Simulation summary

Ta3Ti2CN4 (P-6m2), on the lattice of Ta3V2CN4 by PBEsol+SOC => net spin moment 0.04 μ_B/atom
CsRbCd2P2 (P4mm), -0.8% biaxial strain in the (001) plane by DFT-PBEsol => strain energy per atom 0.759 meV atom⁻¹, average of the two in-plane principal stresses (tension taken as positive) -0.543 GPa
C16H14N2O10 (P-1) by r2SCAN+rVV10 shifted to the HSE06 gap => direct absorption onset at α = 10 μm⁻¹ 3.64 eV, coefficient of direct absorption for 589 nm light 0.00 per μm, ideal solar cell efficiency η (thickness L = 0.5 μm, direct absorption) 2.4 %
lead titanium oxide (P21/m), +3% biaxial strain in the (100) plane by DFT-r2SCAN => wavenumber of the lowest-lying optical phonon at the Brillouin zone centre (negative if imaginary) 42.03 cm⁻¹, average high-frequency dielectric constant 4.861, polarization-averaged long-wavelength refractive index 2.205; vs observed: unstrained PbTiO3 (P4mm): electronic permittivity 7 (300 K), refractive index 2.668 (ceramic, at 633 nm)
Ba3InBi3 (Cmce) by r2SCAN+rVV10 shifted to the HSE06 gap => n (E ∥ a, λ = 589 nm) 3.79, n_b(589 nm) 3.77, refractive index for 589 nm light polarised parallel to the c-axis 3.83
tetragonal Rb2HgO2(110) covered by c-BN(110), coincidence cell 2 by r2SCAN+rVV10 => ideal work of separation 0.715 J/m2, shortest distance across the interface 1.43 angstrom, dipole potential step across the interface 1.92 eV
Ti2Ir2Sn (P4/mbm), neutral Sn vacancy, 30-atom cell, from the pure elements by DFT-PBEsol => formation energy E_f 2.59 eV
TaMn4Au (F-43m) by TM => net spin moment 0.35 μ_B/atom
Sr4ZnN (C2/m) by r2SCAN+rVV10 => mean atomic volume 35.2 A^3/atom
TlIn2AlF6 (P-1) by DFT-r2SCAN => hole mass along an axis tilted 18° from [111] 0.54 m0, hole mass along an axis tilted 18° from [1−1−1] 1.4 m0, hole mass along an axis tilted 14° from [01−1] 11 m0
Ca2PdAl3 (R-3m) by MACE-MPA-0 (machine-learned potential) => wavenumber of the lowest-lying optical phonon at the Brillouin zone centre (negative if imaginary) 101.1 cm⁻¹
InAsS3 (Cmc21) by DFT-HSE06 => theoretical E_g 1.52 eV
RuO2 (P42/mnm), -2.25% biaxial strain in the (001) plane, other dimensions held by PET-OMat-S (machine-learned potential) => wavenumber of the lowest-lying optical phonon at the Brillouin zone centre (negative if imaginary) 200.4 cm⁻¹
Sr2Ti7O16 (R-3), neutral Sr vacancy, Sr-rich by DFT-r2SCAN => total magnetic moment change ΔM 0.0 μ_B
NaBaFe2F9 (P21/c) by r2SCAN+U => n-type DOS effective mass 38 m0, N_c at 300 K 5.9e+21 cm⁻³, energy distance to the next-lowest conduction band with the same spin orientation 0.01 eV, hole effective mass m_p* 15 m0, hole DOS effective mass 9.2 m0, effective density of states at the valence band edge at 300 K 7.1e+20 cm⁻³
BaMg2MnSe4 (Cmcm) by r2SCAN+rVV10 => elastic constant C11 97.3 GPa, elastic constant C12 38.4 GPa, elastic constant C13 35.8 GPa, elastic constant C22 94.7 GPa, elastic constant C23 30.5 GPa, elastic constant C33 75.4 GPa
Cs2RbK3TeS2Se3 (P1) by DFT-HSE06 => max. Γ phonon freq. (computed cell) 377.9 cm⁻¹, energy relative to the composition-weighted average of Rb3K3TeS2Se3 and Cs3K3TeS2Se3 in their R3 forms 1.665 meV atom⁻¹
tricalcium uranate (P21/c) by DFT-r2SCAN => Fröhlich α (holes) 5.76, effective LO phonon energy ħω_LO 51 meV
CsLiFe2I8 (P-3) by DFT-HSE06 => theoretical lowest direct bandgap 2.28 eV, theoretical band gap with SOC 2.08 eV
BaSrCuO3 (C2/m), at 600 K by DFT-r2SCAN => phonon frequency at which cumulative κ_lat reaches 50% of the total 56 cm⁻¹, phonon frequency at which cumulative κ_lat reaches 90% of the total 218 cm⁻¹
C12H11N2O8V (P21/m) by r2SCAN+rVV10 shifted to the HSE06 gap => n_b(589 nm) 1.65, refractive index (589 nm, 34° from c) 1.95, n(589 nm) at 39° from the a axis 1.99
PrAu3Tl2 (P63/mmc) by DFT-PBEsol => mass per unit volume 14.09 g cm⁻³, decomposition energy (negative if stable) 80 meV atom⁻¹, D(E_F) 0.32 per eV per atom
RbCaNdCl6 (P-31c) by r2SCAN+rVV10 => formation enthalpy -2.64 eV per atom
LaCuIn6 (P4/mmm) by DFT-r2SCAN => interband part of Im ε(ω) at a photon energy of 0.5 eV 83, interband part of Im ε(ω) at a photon energy of 0.75 eV 55, interband part of Im ε(ω) at a photon energy of 1 eV 42, interband part of Im ε(ω) at a photon energy of 1.25 eV 33, interband part of Im ε(ω) at a photon energy of 1.5 eV 32, interband part of Im ε(ω) at a photon energy of 2 eV 29
cubic molybdic oxide by DFT-r2SCAN => n-type DOS effective mass 1.9 m0, N_c at 300 K 6.8e+19 cm⁻³, energy separation to the next conduction band 0.00 eV, hole effective mass m_p* 1.9 m0, hole DOS effective mass 10 m0, effective density of states at the valence band edge at 300 K 8.3e+20 cm⁻³
K2Tl3PuO6 (C2/m) by DFT-r2SCAN => mean atomic volume 19.0 A^3/atom
BeInAlTe3Se (P1) by rVV10 (remark: doubtful: it includes the strain energy of another functional's geometry) => energy relative to the composition-weighted average of BeInAlSe4 and BeInAlTe4 in their I-4 forms 9.890 meV atom⁻¹
BiCoRhO6 (P312) by r2SCAN+U => absolute value of the nuclear quadrupole coupling constant of oxygen 5.59 MHz, O NQR frequency ν_NQR (highest line) 1.57 MHz
NaAlO2 (Pna21), (010) surface, ending in O over NaAl by DFT-r2SCAN => γ_surf 1.66 J/m2
YSc5N6 (C2/m) by DFT-r2SCAN => theoretical E_g 0.38 eV
V2Rh3Ir3 (P-6m2) by DFT-r2SCAN => interband part of Im ε(ω) at a photon energy of 3 eV 31, interband part of Im ε(ω) at a photon energy of 5 eV 9.1
Li2SrBr4 (P4122) by DFT-r2SCAN => net spin moment 0.00 μ_B/atom